Simulation summary

DFT-LDA predicts that As2NbTe3 (space group No. 164) has a unit cell volume (Z = 2) of 294.0 Å³ and a volume per atom of 24.50 Å³.
r2SCAN meta-GGA predicts that tetragonal perovskite lead titanate has a unit cell volume of 66.22 Å³ and a number of atoms in the cell of 5.
r2SCAN meta-GGA gives LuCuSSe (space group No. 12) a unit cell volume (Z = 4) of 337.8 Å³ and a volume per atom of 21.11 Å³.
r2SCAN meta-GGA predicts that Eu2TeF2 (space group No. 139) has a unit cell volume of 221.3 Å³, a number of formula units Z of 2 and a volume per atom of 22.13 Å³.
r2SCAN meta-GGA predicts that Zn3Al2SeS5 (space group No. 146) has a unit cell volume (hexagonal axes, 33 atoms) of 700.9 Å³.
rigid-ion Morse (force field) gives Ba2ZrGeO6 (space group No. 139) a unit cell volume of 264.7 Å³ and a number of atoms in the cell of 20.
r2SCAN meta-GGA gives Mg2CdHg2Te5 (space group No. 21) a unit cell volume of 1390 Å³ and a number of formula units Z of 4.
MACE-MPA-0 (machine-learned potential) gives YAg2 (space group No. 139) a unit cell volume of 130.8 Å³ and a number of atoms in the cell of 6.